DFT results

- KTi4S8 (R-3m): r2SCAN meta-GGA (remark: the magnetic order is undecided) net magnetic moment 0.04 μB/atom
- Pt$_{2}$Ga$_{2}$Te$_{5}$ (P3m1): r²SCAN+rVV10 net magnetic moment 0.00 μB/atom
- Sr$_{4}$Ru$_{6}$O$_{18}$F (I23): r2SCAN meta-GGA net magnetic moment 0.00 μB/atom
- Ba$_{8}$PtP$_{2}$ (C2/m): r2SCAN meta-GGA net magnetic moment 0.18 μB/atom
- ScV$_{5}$Ru$_{6}$ (Cmmm): r2SCAN meta-GGA net magnetic moment 0.25 μB/atom
- NaCrHfTe4 (Cm), spins alternating (110) planes: r²SCAN+rVV10 net magnetic moment 0.00 μB/atom
- Bi4In6Ga6O21 (Cm): r2SCAN meta-GGA net magnetic moment 0.00 μB/atom
- GdSnN (P4/nmm), at 2 GPa: HSEsol net magnetic moment 2.19 μB/atom
- Hf$_{5}$Fe$_{4}$Ni (P4/mmm): r2SCAN meta-GGA net magnetic moment 0.00 μB/atom
- MgCoSnO$_{4}$ (Imma): r²SCAN+U net magnetic moment 0.00 μB/atom
- Cd$_{2}$Sn$_{2}$As$_{3}$P (C2): HSEsol net magnetic moment 0.00 μB/atom
- Ni$_{15}$Al$_{4}$Sn (P4/mmm): r2SCAN meta-GGA net magnetic moment 0.19 μB/atom
- olivine-type Cd$_{2}$GeO$_{4}$ (Pnma): HSEsol net magnetic moment 0.00 μB/atom
- Ni$_{12}$Ga$_{7}$GeAs$_{4}$ (Pm): r2SCAN meta-GGA net magnetic moment 0.00 μB/atom
- Zr$_{3}$MoN$_{6}$ (R3): r2SCAN meta-GGA net magnetic moment 0.00 μB/atom
- VCoAs (P2$_{1}$/m): r2SCAN meta-GGA net magnetic moment 0.00 μB/atom
- Mg2NiGaO6 (R3), +0.5% biaxial strain in the (0001) plane: DFT (PBEsol) net magnetic moment 0.10 μB/atom
- PtCo4Ni3 (Pmm2), +2% biaxial strain in the (010) plane: DFT (PBEsol) net magnetic moment 1.13 μB/atom
- SrPtSe$_{2}$ (Immm): r2SCAN meta-GGA net magnetic moment 0.00 μB/atom
- MnFe$_{2}$Co$_{4}$Pt$_{2}$ (P3m1), -1% biaxial strain in the (0001) plane: r2SCAN meta-GGA net magnetic moment 1.88 μB/atom
- NaZnGe (P-6m2): r2SCAN meta-GGA net magnetic moment 0.00 μB/atom
- Na$_{3}$Np$_{2}$PuS$_{6}$ (C2/m): r2SCAN meta-GGA net magnetic moment 1.08 μB/atom
- FeCo$_{3}$AlSi (P3m1): r2SCAN meta-GGA net magnetic moment 1.00 μB/atom
- NaNpOsO$_{6}$ (P-31c): r2SCAN meta-GGA net magnetic moment 0.00 μB/atom